Simulation summary

Compound, Space group, Case, Theory, Remark, Result
Ta5Nb, P4/mmm, -, MACE-MPA-0 (machine-learned potential), -, energy of formation 0.00 eV/atom
Ba3WO6, Fm-3m, -, HSEsol, -, calculated least direct gap 4.14 eV; density 6.84 g/cm³; energy above competing phases 118 meV/atom
Cs2HgSnTe4, I-42m, -, PET-OMAD-S (machine-learned potential), -, shear modulus (Hill average) 8.51 GPa; Young's modulus (Hill average) 21.58 GPa; elastic constant C11 28.78 GPa; elastic constant C12 8.46 GPa; elastic constant C13 6.47 GPa; elastic constant C33 39.75 GPa
MgBeSi2P4, I-4, (110) surface, "HSE06, as a correction to r²SCAN+rVV10", from the mean of two faces 0.8 eV apart, surface ionisation energy by HSE06 5.95 eV; surface electron affinity by HSE06 3.99 eV
In3GaP4, P-43m, "(100) surface, ending in half a plane of In over 2 P, from the bulk band edges", HSE06, -, surface electron affinity 3.45 eV
ZrRh2, C2/m, -, r²SCAN, -, mean Bader basin volume (Zr) 12.4 Å³; mean Bader basin volume (Rh) 17.9 Å³
cubic Cu3VS4(110) deposited on rhombohedral MgPdF6(01-12), -, -, r²SCAN+rVV10, -, shortest distance across 1.92 Å
RbHoMgCl6, P-31c, -, r²SCAN+rVV10, -, electron mass (in the ab plane) 2.3 m_e; electron mass (along c) 22 m_e
SrZnOTe, P63mc, electron transport, HSE06 + SOC, -, Seebeck coefficient at 600 K (doping 1e+18 per cm³) -397 μV/K; Seebeck coefficient at 600 K (doping 1e+19 per cm³) -210 μV/K; Seebeck coefficient at 600 K (doping 1e+20 per cm³) -112 μV/K
β-Al0.25In0.25Ga1.5O3/β-Ga2O3 heterojunction grown on β-Ga2O3(−201), -, -, a dielectric-dependent hybrid + SOC, -, electron barrier from the first layer into the second -0.0993 eV; calculated first layer's gap 5.05 eV; calculated second layer's gap 5.05 eV
Ti3Zn5, Cmmm, -, r²SCAN, -, volume 15.1 Å³/atom
MgPuBr6, P-31m, -, r²SCAN+rVV10, -, volume 32.6 Å³/atom
Li3NbO4, I4/mmm, at 6 GPa, GGA-PBEsol, -, lowest optical phonon at the zone centre (negative if imaginary) 17.31 cm⁻¹
Mg16CrAl12, R3m, -, r²SCAN, -, mean Bader charge (Mg) 1.39 e; mean Bader charge (Cr) -0.21 e; mean Bader charge (Al) -1.83 e
HgNp2I6, P-31m, -, HSE06, -, calculated least direct gap 2.47 eV
Sr2PtSi3, Fmmm, -, r²SCAN, -, wavelength (dip in reflectance) 470 nm; reflectance (dip in reflectance) 35 %
MnCo2GaC, P4/mmm, -, r²SCAN, -, elastic constant (C11) 307 GPa; elastic constant (C12) 110 GPa; elastic constant (C13) 40.4 GPa; elastic constant (C33) 310 GPa; elastic constant (C44) 58.4 GPa; elastic constant (C66) 77.4 GPa
WO(P2O7), C2/m, -, r²SCAN+rVV10, -, shear modulus 43.6 GPa; Young's modulus 107 GPa; Poisson ratio 0.23; density 4.65 g/cm³; hydrostatic bulk modulus 28.4 GPa; universal anisotropy index 6.3
Ag2SnSe3, Cmc21, -, r²SCAN+rVV10 shifted to the HSE06 gap, -, refractive index at 589 nm (along a) 3.11; refractive index at 589 nm (along b) 2.84; refractive index at 589 nm (along c) 2.10
Y3InO6, R-3, -, r²SCAN, -, strongest infrared line 340 cm-1; strongest infrared line's intensity 2127 km/mol; total infrared intensity 7820 km/mol; highest polar longitudinal frequency 628 cm-1
LiBa2NS, P4/mmm, -, PET-OMat-S (machine-learned potential), -, lowest optical phonon at the zone centre (negative if imaginary) -28.30 cm⁻¹
AgCd2InS4, I-42m, electron transport, r²SCAN + SOC, -, Seebeck coefficient at 600 K (doping 1e+18 per cm³) -345 μV/K; Seebeck coefficient at 600 K (doping 1e+19 per cm³) -164 μV/K; Seebeck coefficient at 600 K (doping 1e+20 per cm³) -53 μV/K
"SiYAlON glass (32.4 at.% Si, 3.4 at.% Y, 2.3 at.% Al, 39 at.% O and 22.9 at.% N)", -, -, r²SCAN+rVV10, a learned potential made the glass, density 2.89 g/cm³
Na2GaPuBr6, R3, -, r²SCAN+rVV10, -, calculated band gap 1.09 eV
Na5Pr4Ge4O16F, I-4, -, HSE06, 4f levels left out, calculated band gap 5.58 eV
Cs3KHf2O6, Pmc21, -, r²SCAN, -, shear modulus 20 GPa; Young's modulus 53 GPa
Bi3SbS6, P21/m, -, r²SCAN+rVV10, -, exfoliation energy 50.2 meV/Å²
Sr3Ag2Sn, Cmmm, -, r²SCAN, -, states at the Fermi level 0.34 per eV per atom
Fe5Si (0 1 0) surface, Cmmm, 5.9 Å slab, HSEsol, doubtful: it includes the strain energy of another functional's geometry, surface energy 2.88 J/m2
Y3Ir2AuZn3, P-62m, -, r²SCAN, -, bulk modulus 109 GPa
Mo3As7, Im-3m, -, r²SCAN, -, plasma frequency 1.91 eV; rms Fermi velocity 2.25 ×10⁵ m/s; resistivity times mean free path 33.4 ×10⁻¹⁶ Ω m²
AgVTeO6, P-31c, free holes, HSE06 + SOC, -, Seebeck coefficient at 900 K (doping 1e+18 per cm³) 300 μV/K; Seebeck coefficient at 900 K (doping 1e+19 per cm³) 574 μV/K; Seebeck coefficient at 900 K (doping 1e+20 per cm³) 386 μV/K; Seebeck coefficient at 900 K (doping 1e+21 per cm³) 194 μV/K